First-principles data

With r2SCAN, we obtain for SrAg2PbGe in C2, No. 5 a cell volume (Z = 2) of 244.2 Å³.

Calculations on Ba3Co2F12 in Pn-3m, No. 224 with r²SCAN+rVV10 yield a conventional cell volume of 510.3 Å³ and a number of formula units Z of 2.

Calculations on LiCa7Y2BiS4F16 in Cmcm with r²SCAN+rVV10 yield a cell volume V of 1833 Å³, a number of formula units Z of 4 and a volume per atom of 14.78 Å³.

Calculations on Sn3Si7 in I-4m2 with PET-OMAD-S (machine-learned potential) yield a unit cell volume of 475.6 Å³, a number of atoms in the cell of 20 and a volume per atom of 23.78 Å³.

With r²SCAN+U, we obtain for Na2FeVO4 in P2/m a conventional cell volume of 84.08 Å³ and a number of atoms in the cell of 8.

With LDA, we obtain for NbTa2MoC4 in Cmm2, No. 35 a unit-cell volume (Z = 2) of 173.7 Å³ and a volume per atom of 10.86 Å³.

With BEEF-vdW, we obtain for Al2C in P-3m1, No. 164 a volume of the conventional unit cell (3 atoms) of 37.01 Å³ and a volume per atom of 12.34 Å³.

Calculations on Ga2InB2As5 in Imm2, No. 44 with MACE-MPA-0 (machine-learned potential) yield a volume of the conventional unit cell (Z = 2) of 407.2 Å³.

With r²SCAN+rVV10, we obtain for C17H15BrO3S in P-1 a cell volume V of 731.1 Å³ and a number of formula units Z of 2.

Calculations on Sr2HfO4 in Pbam, No. 55 with PBE yield a volume of the unit cell (Z = 2) of 212.3 Å³.

Calculations on MgZn4Te5 in P3m1 with r²SCAN+rVV10 yield a cell volume V (20 atoms) of 582.6 Å³.

Calculations on Cs3TiF6 in I4/mmm, No. 139 with SevenNet-l3i5+D3(BJ) (machine-learned potential) yield a volume of the conventional unit cell (Z = 2) of 462.7 Å³ and a volume per atom of 23.14 Å³.

Calculations on Ti4Nb5 in P-3m1, No. 164 with r2SCAN yield a unit cell volume of 157.5 Å³ and a number of atoms in the cell of 9.

With r2SCAN, we obtain for WMoRe2 in Fm-3m, No. 225 a volume of the unit cell of 244.5 Å³ and a number of formula units Z of 4.

Calculations on rock-salt SrSe in Fm-3m, No. 225 with LDA yield a volume of the unit cell of 230.9 Å³ and a number of atoms in the cell of 8.

Calculations on LaAlTa2O8 in P2/m, No. 10 with PBEsol yield a cell volume V of 146.7 Å³ and a number of atoms in the cell of 12.